When tetragonal CrRh<sub>2</sub>Pb (I4/mmm) (+1% biaxial strain parallel to (001)) is calculated with r2SCAN meta-GGA, the strain component in the direction normal to (001) is -1.169 %.
We ran r2SCAN+U+rVV10 on 2H-CuAlO<sub>2</sub> and found that its modulus of elasticity in shear is 84 GPa and its elastic modulus (E) is 219 GPa.
When the (110) surface of LaV2Al20 (Fd-3m) (ending in LaVAl5 over 5 Al) is calculated with r2SCAN meta-GGA, the WF is 3.91 eV.
We ran r2SCAN+SOC on InAlSe2 (C2/c) (remark: The undoped crystal's own electrons and holes change the coefficient by 10 μV/K or more up to 10¹⁸ per cm³ at 600 K and up to 10¹⁹ at 900 K, and the second set's often at heavier doping and lower temperature too. Those values, of which some even have their sign reversed, hang on the gap, and on giving electrons and holes the same relaxation time. r2SCAN usually makes a gap too narrow. HSE06 gives these bands a gap of 0.56 eV) and found that its intrinsic σ/τ at 300 K is 0.0012 ×10¹⁸ per Ω m s, its intrinsic σ/τ at 600 K is 0.11 ×10¹⁸ per Ω m s and its intrinsic σ/τ at 900 K is 0.67 ×10¹⁸ per Ω m s.
We ran r2SCAN+U+rVV10 on MnCaCl6 (#5) and found that its E<sub>hull</sub> is 42 meV per atom and its ρ is 2.47 g/cc.
When tetragonal Fe<sub>5</sub>Al<sub>6</sub> (I4/mmm) (double counting: fixed, kelvin: 600) is calculated with r2SCAN+DMFT at 600 K with a fixed double counting, paramagnetic, the DMFT-calculated electronic gap of the paramagnet is 0.0 eV.
We ran r2SCAN+U on triclinic MnFe<sub>3</sub>Cr<sub>2</sub>(PO<sub>4</sub>)<sub>6</sub> (P1) and found that its E<sub>hull</sub> is 55 meV per atom and its ρ is 3.53 g/cc.
When orthorhombic Ca<sub>2</sub>PdSn (Amm2) is calculated with r2SCAN meta-GGA (remark: metallic, and in good metals electrons carry most of the heat), the bulk-to-shear modulus ratio is 3.30, the speed of sound (longitudinal) is 3.47 km s⁻¹, the transverse speed of sound is 1.61 km s⁻¹, the mean sound speed is 1.82 km s⁻¹, the Debye temperature (Θ<sub>D</sub>) is 179 K and the theoretical minimum κ<sub>L</sub> is 0.41 W/(m·K).
When monoclinic K<sub>3</sub>Li<sub>2</sub>IO<sub>6</sub> (C2/m) is calculated with r2SCAN meta-GGA, the m*<sub>h</sub> (11° off [101]) is 3.0 m₀, the m<sub>h</sub>* along [10−1] is 13 m₀ and the effective hole mass parallel to b is 37 m₀.
In experiments on PbMoO4 (I41/a), the formation enthalpy is -1051.9 kJ/mol (wulfenite, 298.15 K). When wulfenite (PbMoO4) (I41/a) is calculated with RPBE, the formation enthalpy is -1.74 eV/atom.
We ran AM05 on tetragonal Bi<sub>2</sub>O<sub>2</sub>Se (I4/mmm) (shear strain of +1.5% between the [001] and [110] directions) (remark: without LO-TO splitting) and found that its top zone-centre optical mode is 441 cm⁻¹.
When ScPdSb(100) covered by PbTe(100) is calculated with r2SCAN+rVV10, the work of separation is 1.37 J/m^2, the shortest nearest-neighbour distance across the interface is 2.84 angstrom and the interfacial dipole is -0.289 eV.
When the Ge<sub>Sb</sub> defect in cubic Pa<sub>3</sub>Rh<sub>3</sub>Sb<sub>4</sub> (I-43d) (in the growth limit that most favours this defect) is calculated with r2SCAN with HSE06 band edges, the formation energy ΔE<sub>f</sub> with the Fermi level at the center of the bandgap is 0.20 eV.
When K3SbS4 (I-43m) is calculated with r2SCAN+rVV10, the asymmetry parameter η of the S EFG tensor is 0.00, the modulus of the sulfur nuclear quadrupole coupling e²Qq/h is 33.8 MHz and the highest ν<sub>NQR</sub>(S) is 16.9 MHz.
In the lab, Pb2V2O7 (P21/c) shows a density of 6.49 g/cm³ (chervetite). When chervetite (Pb<sub>2</sub>V<sub>2</sub>O<sub>7</sub>) is calculated with r2SCAN meta-GGA, the modulus of elasticity in shear is 20.2 GPa, the elastic modulus (E) is 53.1 GPa, the Poisson's ratio (μ) is 0.31, the ρ is 6.32 g/cc, the bulk modulus under hydrostatic loading is 46.0 GPa and the universal anisotropy index (5G_V/G<sub>R</sub> + K<sub>V</sub>/K<sub>R</sub> − 6) is 1.8.
When AgAl4 (C2/m) is calculated with vdW-DF-cx, the near-Fermi-level density of states (DOS, window half-width ≈ 0.2 eV) is 0.349 states/eV per atom, the Drude ħω_p (rms average over x, y and z) is 9.047 eV and the (ρλ)_avg over directions is 7.664 10⁻¹⁶ Ω m².
We ran r2SCAN meta-GGA on rhombohedral YSb<sub>5</sub>O<sub>12</sub> (R-3m) and found that its ab-plane hole mass is 1.4 m₀ and its effective hole mass along the crystallographic c axis is 5.0 m₀.
When the SnO monolayer/Zr(0001) interface is calculated with r2SCAN+rVV10, the unrelaxed work of separation W<sub>sep</sub> is 1.48 J/m^2, the interfacial spacing is 2.67 angstrom, the work function Φ of the contact is 4.32 eV and the vacuum-level shift ΔE<sub>vac</sub> upon sheet adsorption is -0.486 eV.
We ran DFT (PBEsol) on Cs3Au2Br (Immm) and found that its mean atomic volume is 45.6 A^3/atom.
When cubic Hg<sub>2</sub>Ni<sub>3</sub>TeO<sub>8</sub> (P4<sub>3</sub>32) (temperature: 300) is calculated with Boltzmann equation in r2SCAN+U, the mean relative phonon linewidth at 300 K (r2SCAN+U) is 3.7 % and the r2SCAN+U coherence fraction κ<sub>C</sub>/(κ<sub>P</sub> + κ<sub>C</sub>) at 300 K is 47 %.
We ran r2SCAN meta-GGA on Ni5HoSi3 (#62) and found that its ⟨V<sub>Bader</sub>⟩(Ho) is 14.4 Å³, its ⟨V<sub>Bader</sub>⟩(Ni) is 12.4 Å³ and its ⟨V<sub>Bader</sub>⟩(Si) is 12.6 Å³.
When interstitial Al in K2LiAlH6 (R-3m) is calculated with r2SCAN with HSE06 band edges (remark: further charges may be stable), the donor level (+1/0) above E<sub>v</sub> is 2.99 eV, the donor level (+1/0) below E<sub>c</sub> is 0.70 eV, the acceptor level (0/−1) above E<sub>v</sub> is 3.32 eV and the acceptor level (0/−1) below E<sub>c</sub> is 0.37 eV.
We ran HISS on rhombohedral La<sub>2</sub>TeS (R3m) and found that its computed energy gap is 0.00 eV.
We ran r2SCAN+rVV10 on triclinic C<sub>22</sub>H<sub>30</sub>N<sub>4</sub>O<sub>2</sub> (P-1) and found that its computed energy gap is 1.86 eV.
When a (1 0 0)-oriented surface of orthorhombic AuCu<sub>5</sub> (Cmmm) (d<sub>slab</sub> = 3.7 Å) is calculated with r2SCAN+SOC, the near-Fermi-level density of states (DOS, window half-width ≈ 0.2 eV) is 0.299 states/eV per atom.
We ran r2SCAN meta-GGA on orthorhombic CrCo<sub>6</sub>Al<sub>5</sub> (Cmmm) and found that its formation enthalpy is -0.40 eV/atom.
When tetragonal Sr<sub>2</sub>Pt<sub>7</sub>ZnP<sub>3</sub> (I-4m2) is calculated with r2SCAN meta-GGA, the electric field gradient V<sub>zz</sub> at Sr is 1.98 ×10²¹ V/m², the asymmetry parameter η of the Sr EFG tensor is 0.23, the modulus of the strontium nuclear quadrupole coupling e²Qq/h is 14.6 MHz, the highest ν<sub>NQR</sub>(Sr) is 2.42 MHz, the electric field gradient V<sub>zz</sub> at Zn is -0.13 ×10²¹ V/m² and the asymmetry parameter η of the Zn EFG tensor is 0.00.
When conduction electrons in tetragonal AgIn<sub>2</sub>AsS<sub>2</sub> (I-4m2) is calculated with r2SCAN+SOC (remark: The undoped crystal's own electrons and holes change the coefficient by 10 μV/K or more up to 10¹⁸ per cm³ at 600 K and up to 10¹⁹ at 900 K, and the second set's often at heavier doping and lower temperature too. Those values hang on the gap, and on giving electrons and holes the same relaxation time. r2SCAN usually makes a gap too narrow. HSE06 gives these bands a gap of 0.77 eV), the thermoelectric power (TEP) at 600 K with doping of 1e+18 per cubic centimetre is -188 μV/K and the thermoelectric power (TEP) at 600 K with doping of 1e+19 per cubic centimetre is -112 μV/K.
We ran r2SCAN+U+rVV10 on SrMn5Cl12 (C2/m) and found that its electric field gradient V<sub>zz</sub> at Sr is 2.71 ×10²¹ V/m², its asymmetry parameter η of the Sr EFG tensor is 0.01, its modulus of the strontium nuclear quadrupole coupling e²Qq/h is 20.0 MHz and its highest ν<sub>NQR</sub>(Sr) is 3.33 MHz.
We ran HSE06 hybrid DFT on trigonal CoS<sub>2</sub>O<sub>6</sub>F<sub>2</sub> (P-3) and found that its computed energy gap is 4.91 eV.
We ran DFT (PBEsol) on monoclinic CaBiS<sub>3</sub> (C2/m) and found that its computed energy gap is 1.53 eV.
When conduction electrons in monoclinic HfTi<sub>2</sub>O<sub>6</sub> (C2/m) is calculated with HSE06+SOC, the thermoelectric power (TEP) at 600 K with doping of 1e+18 per cubic centimetre is -687 μV/K, the thermoelectric power (TEP) at 600 K with doping of 1e+19 per cubic centimetre is -489 μV/K, the thermoelectric power (TEP) at 600 K with doping of 1e+20 per cubic centimetre is -296 μV/K and the thermoelectric power (TEP) at 600 K with doping of 1e+21 per cubic centimetre is -129 μV/K.